First-principles data

r²SCAN gives the 121Sb Mössbauer resonance in rhombohedral WSb3(PO4)6 (R3, #146) a mean isomer shift δ with respect to InSb of -1.80 mm/s.